Simulation summary

According to r2SCAN+rVV10, the fcc Al (100)/cubic YMg (100) interface has an ideal work of separation (W_sep) of 2.32 J/m2, a shortest interatomic distance across the interface of 2.83 Å and a contact potential difference Φ(Al) − Φ(YMg) of 1.36 eV.
At the r2SCAN+rVV10 level, the zinc-blende BeTe (110)/tetragonal Ga₂AsP (100) [zincblende (110)] interface shows an ideal work of separation (W_sep) of 1.60 J/m2, a shortest interatomic distance across the interface of 2.14 Å and a dipole-induced potential shift at the interface of -0.144 eV.